First-principles data

PbZr0.5Ti0.5O3/LaAl0.25Lu0.75O3 on LaInO3(001) by a dielectric-dependent hybrid + spin-orbit coupling => valence band offset of PbZr0.5Ti0.5O3 with respect to LaAl0.25Lu0.75O3 0.475 eV, theoretical band gap E_g of PbZr0.5Ti0.5O3 3.098 eV, theoretical band gap E_g of LaAl0.25Lu0.75O3 6.325 eV
AlGaN (Al fraction 0.75)/AlGaN (Al fraction 0.25) heterojunction, pseudomorphic on AlN(0001) by HSE06 + spin-orbit coupling (remark: this method failed a lab check: barrier for holes) => valence band offset of Al0.75Ga0.25N with respect to Al0.25Ga0.75N -0.518 eV
β-Ga2O3/β-Al0.75Ga1.25O3 on β-AlGaO3(010) by a dielectric-dependent hybrid + spin-orbit coupling (remark: this method failed a lab check: barrier for holes) => valence band offset of β-Ga2O3 with respect to β-Al0.75Ga1.25O3 -0.00984 eV
ZnMgSe (Zn fraction 0.9375)/AlGaP (Al fraction 0.75) heterojunction, pseudomorphic on GaAs0.4375P0.5625(110) by HSE06 + spin-orbit coupling => valence band offset of Zn0.9375Mg0.0625Se with respect to Al0.75Ga0.25P -0.0983 eV, theoretical band gap E_g of Zn0.9375Mg0.0625Se 2.37 eV, theoretical band gap E_g of Al0.75Ga0.25P 2.17 eV
La0.5Y0.5InO3/LaSc0.75Y0.25O3 heterojunction, pseudomorphic on SrHfO3(001) by a dielectric-dependent hybrid + spin-orbit coupling => valence band offset of La0.5Y0.5InO3 with respect to LaSc0.75Y0.25O3 0.153 eV, theoretical band gap E_g of La0.5Y0.5InO3 4.737 eV, theoretical band gap E_g of LaSc0.75Y0.25O3 6.280 eV
yttrium indium oxide/lanthanum scandate heterojunction, pseudomorphic on LaScO3(001) by a dielectric-dependent hybrid + spin-orbit coupling => valence band offset of YInO3 with respect to LaScO3 0.130 eV, theoretical band gap E_g of YInO3 4.737 eV, theoretical band gap E_g of LaScO3 6.168 eV
germanium/InGaAs (In fraction 0.125) heterojunction, pseudomorphic on Ge(110) by HSE06 + spin-orbit coupling => valence band offset of Ge with respect to In0.125Ga0.875As 0.498 eV, theoretical band gap E_g of Ge 0.716 eV, theoretical band gap E_g of In0.125Ga0.875As 1.11 eV
strontium stannate/LaAl0.75Lu0.25O3 heterojunction, pseudomorphic on GdScO3(001) by a dielectric-dependent hybrid + spin-orbit coupling => valence band offset of SrSnO3 with respect to LaAl0.75Lu0.25O3 -0.952 eV, theoretical band gap E_g of SrSnO3 4.499 eV, theoretical band gap E_g of LaAl0.75Lu0.25O3 6.114 eV
SrTi0.75Ge0.25O3/La0.5Y0.5ScO3 heterojunction, pseudomorphic on SrTiO3(001) by a dielectric-dependent hybrid + spin-orbit coupling => valence band offset of SrTi0.75Ge0.25O3 with respect to La0.5Y0.5ScO3 0.168 eV, theoretical band gap E_g of SrTi0.75Ge0.25O3 3.569 eV, theoretical band gap E_g of La0.5Y0.5ScO3 6.366 eV